DFT results

r2SCAN+rVV10 predicts that P4mm BaTiO3(110) on Fm-3m SrCl2(110) has an interface separation energy of 0.83 J m-2, a shortest nearest-neighbour distance across the interface of 2.26 Å and an interfacial dipole of 1.27 eV.

r2SCAN+rVV10 predicts that tetragonal GeO2(110) with a cubic GaAs(110) overlayer has an interface separation energy of 0.64 J m-2, a shortest nearest-neighbour distance across the interface of 1.93 Å and an interfacial dipole of -1.56 eV.

r2SCAN+rVV10 predicts that monoclinic HfS3(001) with a cubic Sc3InN(110) overlayer (remark: this method failed a lab check: work of separation) has an interface separation energy of 2.26 J m-2.

r2SCAN+rVV10 predicts that monoclinic ZrTe3(001) with a cubic Au(110) overlayer has an interface separation energy of 1.25 J m-2, a shortest nearest-neighbour distance across the interface of 2.70 Å and a Φ(film) − Φ(substrate) of 0.143 eV.

r2SCAN+rVV10 gives tetragonal Ba2HfS4(001) with an orthorhombic SrCaSn(100) overlayer an interface separation energy of 0.898 J m-2, a shortest nearest-neighbour distance across the interface of 2.73 Å and an interfacial dipole of -0.210 eV.

r2SCAN+rVV10 predicts that P-3m1 Li2CeP2(0001) on R-3m RbYS2(0001) has an interface separation energy of 0.249 J m-2, a shortest nearest-neighbour distance across the interface of 3.18 Å and an interfacial dipole of 1.07 eV.

r2SCAN+rVV10 gives tetragonal InGaSb2(112) [zincblende (110)] with a monoclinic HfS3(001) overlayer an interface separation energy of 0.23 J m-2, a shortest nearest-neighbour distance across the interface of 3.60 Å and an interfacial dipole of 0.09 eV.

r2SCAN+rVV10 predicts that cubic InP(110) with a rhombohedral KBiS2(10-14) overlayer has an interface separation energy of 0.580 J m-2, a shortest nearest-neighbour distance across the interface of 2.62 Å and an interfacial dipole of -1.51 eV.

r2SCAN+rVV10 gives trigonal La2O3(0001) with a cubic ZrN(100) overlayer (remark: this method failed a lab check: work of separation) an interface separation energy of 1.70 J m-2.

r2SCAN+rVV10 predicts that tetragonal Ca4P2O(001) with a cubic FeRh(100) overlayer (remark: this method failed a lab check: work of separation) has an interface separation energy of 1.90 J m-2.

r2SCAN+rVV10 gives orthorhombic AlGaN2(010) [wurtzite (10-10)] with a cubic Ag(100) overlayer, fit 2 (remark: this method failed a lab check: work of separation) an interface separation energy of 1.47 J m-2.

r2SCAN+rVV10 predicts that tetragonal MgF2(100) with a rhombohedral SrSn2As2(0001) overlayer (remark: this method failed a lab check: work of separation) has an interface separation energy of 0.18 J m-2.

r2SCAN+rVV10 predicts that orthorhombic Cu3Ge(001) with a cubic LaS(100) overlayer has an interface separation energy of 1.81 J m-2, a shortest nearest-neighbour distance across the interface of 2.54 Å and a Φ(film) − Φ(substrate) of -2.67 eV.

r2SCAN+rVV10 gives orthorhombic DyCl3(010) with a rhombohedral RbPrSe2(10-14) overlayer, fit 2 an interface separation energy of 0.207 J m-2, a shortest nearest-neighbour distance across the interface of 3.21 Å and an interfacial dipole of 0.204 eV.

r2SCAN+rVV10 gives hexagonal LaBr3(10-10) with a cubic NaCl(100) overlayer an interface separation energy of 0.147 J m-2, a shortest nearest-neighbour distance across the interface of 2.97 Å and an interfacial dipole of -0.115 eV.

r2SCAN+rVV10 predicts that orthorhombic PbZrO3(001) with a monoclinic Ga2O3(100) overlayer has an interface separation energy of 1.68 J m-2, a shortest nearest-neighbour distance across the interface of 1.96 Å and an interfacial dipole of 1.17 eV.

r2SCAN+rVV10 gives hexagonal Mg(0001) with a cubic YRh2(111) overlayer an interface separation energy of 2.23 J m-2, a shortest nearest-neighbour distance across the interface of 2.81 Å and a Φ(film) − Φ(substrate) of -0.191 eV.

r2SCAN+rVV10 gives orthorhombic AlInN2(100) [wurtzite (11-20)] with a cubic ZnSe(100) overlayer an interface separation energy of 1.60 J m-2, a shortest nearest-neighbour distance across the interface of 1.92 Å and an interfacial dipole of 0.11 eV.

r2SCAN+rVV10 gives tetragonal MnO2(100) with a triclinic HfZrO4(110) [baddeleyite (110)] overlayer an interface separation energy of 1.19 J m-2, a shortest nearest-neighbour distance across the interface of 1.83 Å and an interfacial dipole of -1.39 eV.

r2SCAN+rVV10 gives cubic BP(111)B with a cubic Be2C(111) overlayer an interface separation energy of 2.40 J m-2, a shortest nearest-neighbour distance across the interface of 1.62 Å and an interfacial dipole of -1.17 eV.

r2SCAN+rVV10 predicts that Pnma GdGaO3(001) on P21/c LaTaO4(100), fit 2 has an interface separation energy of 1.68 J m-2, a shortest nearest-neighbour distance across the interface of 2.27 Å and an interfacial dipole of 0.738 eV.

r2SCAN+rVV10 gives rhombohedral KNdTe2(10-14) with a tetragonal Zr2Si(211) overlayer (remark: this method failed a lab check: work of separation) an interface separation energy of 1.21 J m-2.

r2SCAN+rVV10 predicts that orthorhombic Cs2Se3(010) with a cubic CdS(100) overlayer has an interface separation energy of 0.552 J m-2, a shortest nearest-neighbour distance across the interface of 2.78 Å and an interfacial dipole of 2.65 eV.

r2SCAN+rVV10 predicts that tetragonal CaCrO4(110) with a 6H SiC(0001)B overlayer has an interface separation energy of 3.08 J m-2, a shortest nearest-neighbour distance across the interface of 1.79 Å and an interfacial dipole of 0.935 eV.